Task: estimate the PBE0 result for Si on La's site next to Sr on La's site in hexagonal La2O3 (P-3m1).
Answer: metastable (−/2−) level relative to the valence band maximum 4.10 eV

Q: What does r²SCAN give for SrMgZn2 (Pnma)?
A: The DOS(EF) is 0.59 per eV per atom.